## Sb$_2$O(SO$_4$)$_2$ in P4$_1$2$_1$2
r²SCAN results
nearest-neighbour S–O distance: 1.46 Å
nearest-neighbour Sb–O distance: 1.92 Å

## Al$_2$Ge$_2$O$_7$ in C2/c, absolute temperature 600 K
r²SCAN results
median free path ℓ of the phonons that carry heat: 47 nm
thermal-conductivity-weighted median phonon group velocity: 3.6 km/s
median phonon scattering time for heat-carrying modes: 11 ps

## Ba$_2$Au$_2$In$_3$ in C2/m
r²SCAN results
calculated band-gap energy (incl. SOC): 0.00 eV

## BeAl$_2$TeSe$_3$ in P1
HSE results
calculated direct band gap: 2.71 eV

## LuHfGe$_4$ in Pm
GGA-PBEsol results
remark: doubtful: it relaxed to a cell whose proportions differ from the given one's by over 8%
softest optical mode frequency at q = 0 (negative if unstable): 88.89 1/cm

## MgPtGe in Pnma
anisotropic Eliashberg theory in r²SCAN results
anisotropic Eliashberg T$_c$ (r2SCAN): 0.8 K

## Lu$_8$Bi$_7$TeO$_{32}$ in C2
HSE results
volume: 12.5 Å³ per atom

## PdBe$_5$ in F$\bar{4}$3m
r²SCAN results
reflectivity (450 nm): 40 %
reflectivity (550 nm): 52 %
reflectivity (633 nm): 53 %
reflectivity (650 nm): 52 %